Computed values

Within r2SCAN+rVV10, the cesium rubidium chromium fluoride Cs2RbCrF6 [Fm-3m, no. 225] is found to have a conventional cell volume (Z = 4) of 752.4 Å³ and a volume per atom of 18.81 Å³.
Within PBE+D3(BJ), the calcium iodide CaI2 [P-3m1, no. 164] is found to have a unit cell volume (3 atoms) of 117.9 Å³ and a volume per atom of 39.29 Å³.
Within DFT-r2SCAN, the nickel iron sulfide Ni3FeS4 [I-42m, no. 121] is found to have a cell volume of 247.7 Å³ and a number of atoms in the cell of 16.
Within DFT-r2SCAN, Ba3La2Sb4 [P212121] is found to have a volume of the unit cell of 1378 Å³, a number of atoms in the cell of 36 and a volume per atom of 38.29 Å³.
Fe4SiO5(PO4)F [P2/m] was studied in r2SCAN+U, where its volume of the unit cell equals 399.4 Å³ and its number of formula units Z equals 2.
Within r2SCAN+D4, the zirconium iridium bismuth antimonide Zr3Ir3BiSb2 [P3m1, no. 156] is found to have a cell volume V (Z = 1) of 192.2 Å³.
Within DFT-PBE, D022 TiAl3 [I4/mmm] is found to have a conventional cell volume of 127.3 Å³ and a number of atoms in the cell of 8.
the Ca-Mg-La compound CaMg2La [Fm-3m, no. 225] was studied in DFT (LDA), where its unit cell volume (Z = 4) equals 460.3 Å³.